rhombohedral AsI3 (space group No. 148) was studied in r2SCAN+rVV10, where its energy separation between the two highest valence bands equals 0.03 eV.
tetragonal Ta2CaRb2O7 (space group No. 139) was studied in DFT (r2SCAN), where its energy separation between the two highest valence bands equals 0.00 eV.